DFT results

Calculations on monoclinic PrS6Yb3 (No. 11) with r2SCAN+rVV10 yield a states at the Fermi level of 0.51 per eV per atom.

With DFT-r2SCAN, we obtain for a (001) slab of orthorhombic CaMgS2 (No. 63) (d_slab = 13.7 Å) a surface energy of 0.35 J/m2.